DFT results

formula	space group	theory	frequency of the lowest Γ-point optical mode (negative values denote imaginary frequencies) [cm⁻¹]
Y₂AgSn	P4/mmm	PBEsol	34.95